Calculated properties

Q: What does PET-MAD-S 1.6+D3(BJ) (machine-learned potential) give for ordered W0.25Mo0.75S2 (#25)?
A: The volume of the unit cell (12 atoms) is 214.4 Å³.

Q: What does PET-OMAD-S (machine-learned potential) give for SnGe (#156)?
A: The cell volume V is 228.9 Å³, the number of formula units Z is 4 and the volume per atom is 28.61 Å³.

Q: What does GGA-PBEsol give for CdHg6SeTe6 (#44)?
A: The cell volume (Z = 2) is 939.2 Å³.

Task: estimate the HSE result for SrInFeF6 (P3m1).
Answer: volume of the conventional unit cell (9 atoms) 130.3 Å³ and volume per atom 14.47 Å³

Q: What does RPBE give for Ba3Ti2NbO9 (Cmmm)?
A: The conventional cell volume is 412.5 Å³ and the number of formula units Z is 2.

Q: What does r²SCAN give for GdAu3O6 (#194)?
A: The unit cell volume (20 atoms) is 312.0 Å³.

Q: What does r²SCAN give for MnV5N3H (#8)?
A: The cell volume V (Z = 2) is 189.6 Å³ and the volume per atom is 9.480 Å³.

Task: estimate the GGA-PBEsol result for YAl2N3 (Cmc21).
Answer: cell volume V (24 atoms) 296.8 Å³ and volume per atom 12.37 Å³

Task: estimate the MACE-MPA-0 (machine-learned potential) result for Ni5CuSb2 (#38).
Answer: unit cell volume (16 atoms) 210.8 Å³

Q: What does r2SCAN+rVV10 give for LiFeSe2 (R3m)?
A: The volume of the unit cell (hexagonal axes, 12 atoms) is 272.6 Å³.

Q: What does GGA-PBEsol give for RbMg4Sb3 (P4/mmm)?
A: The conventional cell volume is 243.3 Å³ and the number of atoms in the cell is 8.

Q: What does r2SCAN+U give for Fe3ScO6 (P21)?
A: The unit-cell volume is 444.8 Å³, the number of formula units Z is 4 and the volume per atom is 11.12 Å³.

Task: estimate the r²SCAN result for TbTiTaN4 (Pnma).
Answer: unit cell volume (Z = 4) 345.0 Å³

Q: What does GGA-PBE give for NaNCO (#160)?
A: The cell volume V (hexagonal axes, 12 atoms) is 181.5 Å³.

Q: What does MACE-MPA-0 (machine-learned potential) give for rock-salt tantalum(IV) carbide (#225)?
A: The unit cell volume (8 atoms) is 89.30 Å³.

Task: estimate the LDA result for Na5Ga2 (#166).
Answer: unit cell volume (hexagonal axes, Z = 3) 494.3 Å³

Task: estimate the PET-MAD-S 1.6 (machine-learned potential) result for TaNbP4 (#8).
Answer: unit cell volume 192.6 Å³ and number of formula units Z 2

Task: estimate the GFN1-xTB (tight binding) result for Al4P2AsSb (#25).
Answer: volume of the conventional unit cell (8 atoms) 177.5 Å³ and volume per atom 22.19 Å³

Q: What does LDA give for Ga3SeS2 (#2)?
A: The volume of the conventional unit cell is 262.1 Å³ and the number of atoms in the cell is 12.

Task: estimate the MACE-MPA-0 (machine-learned potential) result for NiZnInBi (#156).
Answer: conventional cell volume 83.79 Å³, number of formula units Z 1 and volume per atom 20.95 Å³

Task: estimate the vdW-DF3-opt1 result for cubic Laves phase LaPt2.
Answer: cell volume 471.4 Å³ and number of formula units Z 8

Task: estimate the HSE result for W3Mn (#65) (remark: doubtful).
Answer: cell volume (Z = 2) 125.5 Å³ and volume per atom 15.68 Å³

Task: estimate the r²SCAN result for HfV3Bi2 (#63) (remark: doubtful).
Answer: unit-cell volume 496.6 Å³ and number of formula units Z 4

Q: What does PET-MAD-S 1.6 (machine-learned potential) give for Hg3Zn2Te5 (#160)?
A: The cell volume (hexagonal axes) is 979.6 Å³, the number of formula units Z is 3 and the volume per atom is 32.65 Å³.